Y3NiAlS7 (P63), 300 K / r2SCAN / frequency below which heat is carried in 100 nm grains (50%) 50 cm-1 / frequency below which heat is carried in 100 nm grains (90%) 125 cm-1
Cr4V2O9 (P-3c1) / r2SCAN+U / rms displacement along one axis at 0 K (Cr) 0.036 Å / rms displacement along one axis at 0 K (V) 0.036 Å / rms displacement along one axis at 0 K (O) 0.051 Å
SrMgSnCl6 (P42nm), 119Sn nuclear gamma resonance (NGR) spectrum / r2SCAN+rVV10 / isomer shift against CaSnO3 or SnO2 (Sn) 4.40 mm/s / quadrupole splitting (Sn) 0.15 mm/s / field gradient Vzz (Sn) -1.71 ×10²¹ V/m² / field gradient's asymmetry (Sn) 0.66
Mn3FeAl4 (P4/mmm), ε_biax = +3% in the (110) plane / r2SCAN (remark: doubtful: the cell isn't fully relaxed) / density of states within about 0.2 eV of the Fermi level 0.617 states/eV per atom / spin polarisation near the Fermi level -36.99 % / largest spin moment on one atom 2.872 μB / energy relative to the unstrained cell 25.09 meV/atom / mean in-plane stress, positive in tension 2.619 GPa
hexagonal lanthanum(0001) contact to wurtzite-derived Mg2PN3(100) / r2SCAN+rVV10 with HSE06 band edges (remark: this method failed a lab check: a barrier's change between two metals on one substrate) / electron barrier 2.68 eV / hole barrier 2.47 eV
GeSeS (P21/c), p-type transport / r2SCAN + SOC / Seebeck coefficient at 900 K (doping 1e+18 per cm³) 789 μV/K / Seebeck coefficient at 900 K (doping 1e+19 per cm³) 591 μV/K / Seebeck coefficient at 900 K (doping 1e+20 per cm³) 393 μV/K / Seebeck coefficient at 900 K (doping 1e+21 per cm³) 200 μV/K
SrRhAl3 (P4/nmm) / r2SCAN / width of hyperbolic range 0.00 eV / mean interband ε2 from 800 to 2500 nm 30
FrEuMnSe3 (Cmcm) / r2SCAN+rVV10 / plasma frequency 1.29 eV / rms Fermi velocity 1.87 ×10⁵ m/s / resistivity times mean free path 61.7 ×10⁻¹⁶ Ω m² / lowest plasma frequency 0.31 eV / highest plasma frequency 1.77 eV / resistivity times mean free path along best axis 31.7 ×10⁻¹⁶ Ω m²
Bi5CuS8 (C2) / r2SCAN / volume 24.8 Å³ per atom
Cd in Cu at 600 K / r2SCAN / free energy of segregation to grain boundaries -0.506 eV / segregation energy at the deepest site -0.812 eV / volume added per dissolved atom 8.48 Å³
ordered In0.2Al0.8Sb (Imm2), Si on the Al site (Si_Al), crystallographic site 4d, (x, y, z) = (0, 0.4, 1.0) / r2SCAN+rVV10 with HSE06 band edges / transition level above valence band (+1/0) 1.29 eV / transition level below conduction band (+1/0) 0.31 eV / transition level above valence band (0/-1) 1.30 eV / transition level below conduction band (0/-1) 0.30 eV
WNiPd (Pmmn) / r2SCAN / density 14.30 g/cm³ / cohesive energy 5.58 eV/atom / states at Fermi level 0.59 per eV per atom
HoTiSi (P4/nmm) / r2SCAN / rms displacement at 298 K (Ho, c) 0.070 Å / rms displacement at 298 K (Ho, perpendicular to c) 0.076 Å / rms displacement at 298 K (Ti, c) 0.070 Å / rms displacement at 298 K (Ti, perpendicular to c) 0.076 Å / rms displacement at 298 K (Si, c) 0.080 Å / rms displacement at 298 K (Si, perpendicular to c) 0.076 Å
V5Cu (Cmmm) / r2SCAN / density 6.796 g/cm³ / mean distance to the nearest neighbour 2.494 Å / lattice constant a 4.279 Å / lattice constant b 12.03 Å / lattice constant c 3.021 Å / mean distance from the Cu site to its 14 nearest neighbours 2.746 Å
La2GaN3 (C2/c), Zr on the La site (Zr_La), 8f site, fractional coordinates 0.24, 0.21, 0.85 / HSE06 (remark: further charges may be stable) / transition level above valence band (+1/0) 2.49 eV / transition level below conduction band (+1/0) 0.14 eV
MgSn5O6 (P4mm) / PBEsol+D3(BJ) (remark: doubtful: it includes the strain energy of another functional's geometry) / formation energy -1.54 eV per atom
BiAlO3 (R-3) / r2SCAN+rVV10 / elastic constant (C11) 220 GPa / elastic constant (C12) 66.7 GPa / elastic constant (C13) 21.6 GPa / elastic constant (C33) 24.9 GPa / elastic constant (C44) 21.5 GPa / elastic constant (C14) 5.7 GPa
C12H12CdCl2N4 (P-1) / r2SCAN+rVV10 / nearest neighbours (N–H) 1.02 Å / nearest neighbours (C–H) 1.08 Å / nearest neighbours (C–N) 1.32 Å / nearest neighbours (Cd–N) 2.29 Å / nearest neighbours (H–Cl) 2.39 Å / nearest neighbours (Cd–Cl) 2.49 Å
LaTiPd6 (P4/mmm) / r2SCAN / absorption of a small sphere in water (400 to 700 nm) 9.4 μm²/μm³ / absorption of a small sphere in water (700 to 1350 nm) 2.5 μm²/μm³
alpha-V2O5 (Pmmn), electron self-trapping / r2SCAN+rVV10 / trapping energy 0.14 eV / level below conduction band 0.50 eV / distortion energy 0.36 eV
TiMo3S2Se6 (P3m1), ε_biax = -1.5% in the (0001) plane / vdW-DF3-opt1 / density of states within about 0.4 eV of the Fermi level 0.171 states/eV per atom
Ti3Ni5P4 (Pm) / r2SCAN / resistivity times mean free path along worst axis 40.6 ×10⁻¹⁶ Ω m²
BaAl(BO3)F2 (P-62c), F vacancy / r2SCAN with HSE06 band edges (remark: further charges may be stable) / zero phonon line (hole capture at charge 0) 6.02 eV / relaxation energy (hole capture at charge 0) 1.86 eV / mean phonon energy (hole capture at charge 0) 61 meV / lower bound on the Huang Rhys factor (hole capture at charge 0) 30.7 / classical barrier to nonradiative capture (hole capture at charge 0) 2.32 eV / emission peak if radiative (hole capture at charge 0) 4.16 eV
KTl2RuCl6 (Pmmn) / r2SCAN+rVV10 / nearest neighbours (Ru–Cl) 2.35 Å / nearest neighbours (K–Cl) 2.97 Å / nearest neighbours (Tl–Cl) 3.17 Å